Computed values

* Ba3CaN2O in No. 123: HSE06 volume per atom 25 Å3/atom
* amorphous Zr0.6Nb0.4O2.2 on GaN: r2SCAN with hybrid band edges (remark: a learned potential made the glass) valence band offset ΔEv (positive if lower in Zr0.6Nb0.4O2.2) 1.088 eV
* AlGaZnO4 in R3m: PET-MAD-S 1.6 (machine-learned potential) volume per atom 10 Å3/atom
* AgHgSI in Pmma: r2SCAN+rVV10 average Ag vibrational frequency ωav 64 cm-1, average Hg vibrational frequency ωav 68 cm-1, average S vibrational frequency ωav 264 cm-1, average I vibrational frequency ωav 70 cm-1
* LiHg2GaTe4 in I-42m: PET-OMat-S (machine-learned potential) lowest zone-centre optic mode frequency (negative when imaginary) 25.90 cm-1
* Li7O6Ta in No. 146, +1.2% uniaxial deformation along [0001]: r2SCAN volume per atom 9 Å3/atom
* C13H10N2O4 in No. 2: r2SCAN+rVV10 modulus of rigidity 5.6 GPa, tensile modulus 14.6 GPa, negative ratio of transverse to axial strain 0.31, density 1.58 g/cm^3, bulk modulus of elasticity 12.7 GPa, universal anisotropy index A^U 1.8
* Ba2Sn3Ge in Pmm2: r2SCAN unscreened Drude plasma frequency ħω_p 3.94 eV, smallest eigenvalue of the unscreened plasma frequency tensor 2.98 eV, lowest volume plasmon energy Ep 10.54 eV, total solar absorptance of an opaque surface 49 %, luminous transmittance of a 10 nm thick film 33 %, width of the hyperbolic frequency range 0.00 eV
* film of Rh2P on AlN(0001): r2SCAN with HSE06 band edges (remark: this method failed its lab check) electron injection barrier 2.19 eV, hole injection barrier 3.42 eV
* L12 FePd3: r2SCAN-L μ_spin(Fe) 3.40 Bohr magnetons, μ_spin(Pd) 0.36 Bohr magnetons [experiment: ordered moment = 2.7 μB (Cu3Au type, for Fe), ordered moment = 0.34 μB (Cu3Au type, for Pd)]
* MnRu4Al3 in P4/mmm: r2SCAN C11 407 GPa, C12 102 GPa, C13 153 GPa, C33 363 GPa, C44 148 GPa, C66 105 GPa
* Al4As2NP in No. 111, -2% (001) biaxial strain: PET-MAD-S 1.6 (machine-learned potential) ΔE vs. the undeformed cell 7.250 meV/atom, mean in-plane normal stress in the tension-positive convention -3.213 GPa
* Cu4Nb4Si4Ta in No. 87: r2SCAN N(EF) with SOC 0.28 per eV per atom, cohesive energy including spin-orbit coupling 5.71 eV atom⁻¹
* Cu4CdZnSn2S8 in P-42m: r2SCAN density 4.69 g/cm^3, ΔE vs. competing phases 10 meV/atom, atomization energy per atom 3.56 eV atom⁻¹
* Ta10NbPd in Cmmm: r2SCAN volume per atom 18 Å3/atom
* wurtzite AlN in P63mc, Al on N's site: r2SCAN with HSE06 band edges (+/0) CTL above the VBM 3.70 eV, (+/0) CTL below the CBM 1.90 eV, (0/-) CTL above the VBM 4.16 eV, (0/-) CTL below the CBM 1.44 eV, (-/2-) CTL above the VBM 4.80 eV, (-/2-) CTL below the CBM 0.80 eV
* KCu4MgV3O13 in P21/m: r2SCAN shifted to the HSE06 gap n∞ 2.08, high-frequency dielectric constant 4.32, index of refraction n for 589 nm light 2.16, long-wavelength Δn 0.117, Δn(589 nm) 0.124, Abbe value 17
* CoNiPd10 in No. 139: r2SCAN electronic DOS in a window of about ±0.4 eV centered on the Fermi energy 1.128 states/eV per atom, spin polarisation near the Fermi level -45.86 %, maximum site-projected spin moment 2.361 Bohr magnetons
* Mg5Pd6Sn in P2/m, (001) surface, 13.2 Å film: r2SCAN+rVV10 electronic DOS in a window of about ±0.2 eV centered on the Fermi energy 0.381 states/eV per atom
* Se10Ta3V in No. 6: HSE06+D3 density 5.080 g/cm^3, mean nearest-neighbour distance 2.334 Å, a 6.476 Å, b 4.658 Å, cell length c 14.99 Å, cell angle beta (conventional cell) 89.99 degrees
* AgAl3Ba2 in No. 8: r2SCAN intensity reflection coefficient at 450 nm 45 %, intensity reflection coefficient at 550 nm 49 %, intensity reflection coefficient at 633 nm 47 %, intensity reflection coefficient at 650 nm 48 %
* BeTe2Zn in No. 31, Zn-on-Te antisite defect, 2a site at (0, 0.86, 0.23): r2SCAN+rVV10 with HSE06 band edges (2+/+) CTL above the VBM 0.34 eV, (2+/+) CTL below the CBM 2.28 eV, (+/0) CTL above the VBM 0.80 eV, (+/0) CTL below the CBM 1.83 eV, (0/-) CTL above the VBM 1.34 eV, (0/-) CTL below the CBM 1.28 eV
* SrLa2PtO5 in P4/mbm, O vacancy, site 2b at 0 0 0.5, in the growth that favours it most: r2SCAN with HSE06 band edges (remark: further charges may be stable; The perfect crystal gains by a distortion that a defect or a carrier set off in another calculation, so it is probably unstable at 0 K, and these numbers are for the undistorted form) E_form at the VBM (q = +2) -0.93 eV, E_form at the VBM (q = 0) 2.11 eV
* As2CrLa(11-20) surface in No. 166, 4.0 Å thick layer: HSE06 electronic DOS in a window of about ±0.2 eV centered on the Fermi energy 0.214 states/eV per atom, spin polarisation near the Fermi level 97.98 %, maximum site-projected spin moment 3.409 Bohr magnetons
* Au2Ga2Sn in No. 194: r2SCAN Sn 5s PDOS per atom integrated over occupied states 1.6, centre of gravity of the occupied Sn 5s states with respect to the Fermi energy -7.19 eV, Sn 5p PDOS per atom integrated over occupied states 2.6, centre of gravity of the occupied Sn 5p states with respect to the Fermi energy -3.63 eV
* As2CsGaZn in No. 12: r2SCAN+rVV10 electron effective mass m* 0.29 m₀
* HfNpO6Sr2 in No. 12: r2SCAN+U absolute value of the spin moment μS at the Np site (SOC included) 2.46 Bohr magnetons
* La2Mg2Rh4B in I4/mmm: r2SCAN g(EF) 0.50 per eV per atom
* N7P3Sc2 in No. 113: r2SCAN electron effective mass m* 1.30 m₀
* orthorhombic ZnSiN2 in Pna21, Ru substituting for Zn, 25% Ru: PBEsol (remark: doubtful: the moment doesn't fit the electron count, so bands are partly filled on this k-mesh) net magnetic moment of the simulation cell (spin only) 1.745 Bohr magnetons, maximum site-projected spin moment 0.986 Bohr magnetons
* AlLaTe2 in No. 6: PBEsol electron effective mass m* 0.37 m₀
* AlCdCuTe3 in No. 8: r2SCAN bulk modulus 49 GPa